| crystal | symmetry | case | method | remark | result |
|---|---|---|---|---|---|
| In5GaAlP7 | R3m | -2.4% (0001) biaxial strain | r²SCAN | - | harmonic mean of the directional hole effective masses 0.257 m₀; energy difference ΔE with respect to the unstrained lattice 13.98 meV per atom; average in-plane stress (tensile positive) -3.991 GPa |
| tetragonal zircon BiVO4 | I41/amd | +1.5% biaxial strain in the (001) plane | vdW-DF-cx | - | softest optical mode frequency at q = 0 (negative if unstable) 69.75 1/cm |
| C14H13IN2O5 | Cc | - | r2SCAN+rVV10 | - | I-site Vzz 129 ×10²¹ V/m²; EFG asymmetry parameter η at the I site 0.08; magnitude of the I quadrupole coupling constant 2146 MHz; highest-frequency I NQR line 643 MHz |
| ordered AlP0.8Sb0.2 | R3m | - | r2SCAN+D3(BJ) | doubtful: it includes the strain energy of another functional's geometry | formation energy from the elements -0.56 eV per atom |
| CoB2O4 (cobalt metaborate) | C2/c | - | SCAN | not the ground state; doubtful: it includes the strain energy of another functional's geometry | formation energy from the elements -2.21 eV per atom |
| LaAuSn | P6_3mc | electrons as charge carriers | r2SCAN with spin–orbit coupling | The undoped crystal's own electrons and holes change the coefficient by 10 μV/K or more up to 10²¹ per cm³ at 300 K, up to 10²¹ at 600 K and up to 10²¹ at 900 K, and the second set's often at heavier doping and lower temperature too. Those values, of which some even have their sign reversed, hang on the overlap, and on giving electrons and holes the same relaxation time. r2SCAN can close a real gap | Seebeck coefficient at 300 K and a carrier concentration of 1e+18 cm⁻³ -23 μV K⁻¹; Seebeck coefficient at 300 K and a carrier concentration of 1e+19 cm⁻³ -26 μV K⁻¹; Seebeck coefficient at 300 K and a carrier concentration of 1e+20 cm⁻³ -49 μV K⁻¹; Seebeck coefficient at 300 K and a carrier concentration of 1e+21 cm⁻³ -82 μV K⁻¹ |
| TaPd2 | Immm | - | r²SCAN | - | shear modulus G 78 GPa; Young's modulus E 210 GPa |
| La3BiO6 | P21/c | (31-2) surface | r²SCAN | - | surface formation energy 0.50 J m-2 |
| PbH4 | I-43m | - | r2SCAN+D3(BJ) | - | me* 3.22 m₀ |
| Na2CuV2O4F6·2H2O | P21/c | - | r²SCAN | - | electron DOS effective mass 15 m₀; electron effective density of states (Nc) at 300 K 1.5e+21 cm⁻³; E(next same-spin CB) − E(lowest CB) 0.00 eV; ΔE from CBM to opposite-spin CBM 0.90 eV; hole effective mass 16 m₀; hole density-of-states effective mass 9.9 m₀ |
| Si3N4 (silicon nitride) | I-42m | (110) face | r²SCAN | - | surface ionisation energy 7.52 eV |
| SrGa2As2O | Pmn2_1 | - | r2SCANh | - | formation energy from the elements -1.30 eV per atom |
| monoclinic TiO | C2/m | - | r2SCAN+U | - | Ti RMS displacement per axis at 0 K 0.039 Å; O RMS displacement per axis at 0 K 0.052 Å |
| La3CS2 | C2/c | - | r²SCAN | - | N(EF) 0.32 per eV per atom |
| SrVF6 | P-1 | - | HSE | - | largest unsigned sphere-projected magnetic moment among vanadium sites 0.77 μB |
| TlCaTeI | R3m | - | r2SCAN+rVV10 | - | formation energy from the elements -1.29 eV per atom |